DFT results

CoNi (space group Pmmn) | r²SCAN | principal EFG component Vzz at the Co site 2.39 ×10²¹ V/m² | (Vxx − Vyy)/Vzz at the Co site 0.08 | magnitude of the Co quadrupole coupling constant 24.3 MHz | Co NQR frequency ν_NQR (highest line) 5.20 MHz | principal EFG component Vzz at the Ni site -0.48 ×10²¹ V/m² | (Vxx − Vyy)/Vzz at the Ni site 0.27
Rh2CuInB (space group #123) | r²SCAN | principal EFG component Vzz at the Rh site 3.71 ×10²¹ V/m² | (Vxx − Vyy)/Vzz at the Rh site 0.97 | principal EFG component Vzz at the Cu site -1.81 ×10²¹ V/m² | (Vxx − Vyy)/Vzz at the Cu site 0.00 | magnitude of the Cu quadrupole coupling constant 9.61 MHz | Cu NQR frequency ν_NQR (highest line) 4.81 MHz